Nb₄MoRh (#10) by r2SCAN meta-GGA -> cell volume 201.8 Å³, number of formula units Z 2
Mg₅Y (#65) by r2SCAN meta-GGA -> cell volume 292.0 Å³, number of atoms in the cell 12
CsRbCdFeH₆ (#156) by HSE06 hybrid DFT -> cell volume 165.8 Å³, number of atoms in the cell 10
HfPd7P2 (I4/mmm) by r2SCAN meta-GGA -> cell volume (Z = 2) 309.4 Å³, volume per atom 15.47 Å³
HfZrN2 (P4/mmm) by DFT (PBEsol) -> cell volume 46.25 Å³, number of formula units Z 1, volume per atom 11.56 Å³
EuHg (#221) by DFT (PBEsol) -> cell volume (2 atoms) 54.70 Å³
Nb₃Co₈Al (#12) by MACE-MPA-0 (machine-learned potential) -> cell volume 298.7 Å³, number of formula units Z 2
PbHgSTe (#160) by DFT-LDA -> cell volume (hexagonal axes, Z = 3) 391.0 Å³, volume per atom 32.59 Å³